DFT results

Y6Mg2AlIn3 [I4mm] (on the lattice of Y6Zn2AlIn3) was studied in r2SCAN meta-GGA, where its mean distance to the nearest neighbour equals 3.160 Å and its mean distance from the Mg site to its 8 nearest neighbours equals 3.178 Å.